r²SCAN gives RaSnF6 (space group F-43m) a crystal density of 5.02 g/cm^3, an energy relative to the most stable decomposition products of 115 meV atom⁻¹ and an atomization energy per atom of 4.49 eV atom⁻¹.
r²SCAN gives zinc titanium nitride (space group Pna21, #33) a volume per atom of 12.0 Å^3/atom.
r2SCAN+rVV10 shifted to the HSE06 gap gives C8H20Cl4MoO2 (space group P21/c, #14) a refractive index at 589 nm for light polarized along b of 1.74, a n at 589 nm along the indicatrix axis 49° from the crystallographic c axis of 1.75 and a RI at 589 nm (vibration direction 19° from a) of 1.79.
r2SCAN with HSE06 band edges gives S on N's site in ZnGa3ON3 (space group P1) (site 1a at 0.15 0.33 0.44, in equilibrium with the phases into which the crystal would decompose) (remark: further charges may be stable) a formation energy (charge 0, Fermi level at VBM) of 2.47 eV.
r2SCAN+rVV10 gives Tl3Ce3NpSe8 (space group R-3m, #166) a μ_0M_s of 0.14 T.
r²SCAN gives BaOs2O6 (space group P-31m) an average osmium spin moment with its induced spin polarisation included of 2.25 μB.
r²SCAN gives Pt3Zn8 (space group C2/m, #12) an interband imaginary permittivity ε″ at 0.5 eV of 62, an interband imaginary permittivity ε″ at 0.75 eV of 48, an interband imaginary permittivity ε″ at 1 eV of 40, an interband imaginary permittivity ε″ at 1.25 eV of 29, an interband imaginary permittivity ε″ at 1.5 eV of 17 and an interband imaginary permittivity ε″ at 2 eV of 14.
r²SCAN gives ZrCo4Ge6 (space group I-42m, #121) a B of 150 GPa.
r2SCAN with HSE06 band edges gives Al replacing Mg in alpha-PbO2-type magnesium difluoride (at the chemical potential limit most favorable to the defect) (remark: further charges may be stable) a formation energy (charge +1, Fermi level at VBM) of -6.33 eV and a formation energy (charge -1, Fermi level at VBM) of 12.53 eV.
r²SCAN gives Mg3In12Bi (space group P4/mmm, #123) a total DOS at the Fermi energy calculated with SOC of 0.41 per eV per atom.
r2SCAN+DMFT at 600 K with a fixed double counting gives Heusler Co2MnSb a relative change in ρ at one-tenth of the assumed scattering rate of 29 %, a paramagnetic-state power factor at 600 K from dynamical mean-field theory of 8.3 μW/(cm K²) and a paramagnetic DMFT electronic thermal conductivity at 600 K of 9.1 W/m-K.
r2SCAN+rVV10 with HSE06 band edges predicts that In replacing Cd in Cd2ZnTe2Se (space group Cmc21, #36) (at the chemical potential limit most favorable to the defect) (remark: further charges may be stable) has a formation energy (charge +1, Fermi level at VBM) of -0.80 eV and a formation energy (charge -1, Fermi level at VBM) of 2.69 eV.